Simulation summary

YCr(PO$_4$)$_2$ (P$\bar{3}$m1)
functional: HSE06
maximum absolute site-projected moment within Cr spheres: 2.44 μ_B

Fe$_2$InI$_8$ (Cm)
functional: HSE06
maximum absolute site-projected moment within Fe spheres: 3.85 μ_B
maximum absolute site-projected moment within I spheres: 0.16 μ_B

Tl$_2$MnF$_5$ (P4/mmm)
functional: HSE06
maximum absolute site-projected moment within Mn spheres: 3.29 μ_B

Ca$_2$MnHfO$_6$ (P2$_1$/c)
functional: HSE06
maximum absolute site-projected moment within Mn spheres: 2.62 μ_B

Ba$_2$CuZnFe$_2$F$_{14}$ (C2/c)
functional: HSE06
maximum absolute site-projected moment within Fe spheres: 4.10 μ_B
maximum absolute site-projected moment within Cu spheres: 0.82 μ_B
maximum absolute site-projected moment within F spheres: 0.10 μ_B

Ba$_5$Mn$_3$O$_{12}$Cl apatite
functional: HSE06
maximum absolute site-projected moment within Mn spheres: 1.56 μ_B

Rb$_2$CoBr$_2$F$_2$ (C2/m)
functional: HSE06
maximum absolute site-projected moment within Co spheres: 2.53 μ_B

TlSn$_2$VBr$_8$ (P$\bar{1}$)
functional: HSE06
maximum absolute site-projected moment within V spheres: 1.83 μ_B

Cu3Zn(OH)6Cl2 (R-3m)
functional: HSE06
maximum absolute site-projected moment within Cu spheres: 0.77 μ_B

cesium manganate (Cc)
functional: HSE06
maximum absolute site-projected moment within Mn spheres: 0.82 μ_B

Na2TlTiBr6 (P1)
functional: HSE06
maximum absolute site-projected moment within Ti spheres: 0.87 μ_B

Fe2PdI8 (C2/m)
functional: HSE06
maximum absolute site-projected moment within Fe spheres: 3.84 μ_B
maximum absolute site-projected moment within I spheres: 0.15 μ_B

Li$_6$Zr$_6$HCl$_{18}$ (P1)
functional: HSE06
maximum absolute site-projected moment within Zr spheres: 0.16 μ_B

Li$_4$CoPdO$_6$ (C2)
functional: HSE06
maximum absolute site-projected moment within Co spheres: 1.03 μ_B

Cu$_3$(SeO$_3$)$_2$Cl$_2$ (P$\bar{1}$)
functional: HSE06
maximum absolute site-projected moment within Cu spheres: 0.76 μ_B

Bi$_2$ZnNiO$_6$ (P2$_1$/c)
functional: HSE06
maximum absolute site-projected moment within Ni spheres: 1.70 μ_B
maximum absolute site-projected moment within O spheres: 0.14 μ_B